When Ca₂Si₃S [P3̄m1] is calculated with r2SCAN, the unit cell volume (36 atoms) is 798.8 Å³. When Al₄ZrSiO₁₀ [Amm2] is calculated with MACE-MPA-0 (machine-learned potential), the volume of the unit cell is 336.2 Å³ and the number of formula units Z is 2.